crystal; symmetry; functional; unit cell volume [Å³]; number of formula units Z
In2AlP3; P3m1, #156; PET-MAD-S 1.6+D3(BJ) (machine-learned potential); 141.5; 1
rock-salt YSb; Fm-3m, #225; r2SCAN; 239.7; 4